Simulation summary

Compound	Space group	Case	Functional	Lattice anharmonicity σ at 300 K (SCPH with a machine-learned force field, zero-point effects omitted)
FeO	Fm-3m	temperature: 300	PET-OMat, anharmonic (SCPH), on a structure that the potential relaxed and DFT didn't	0.45